Computed values

Pd3Bi5Te (P3m1); anisotropic Eliashberg theory in r²SCAN; Tc within anisotropic Migdal-Eliashberg theory at the r2SCAN level: 0.4 K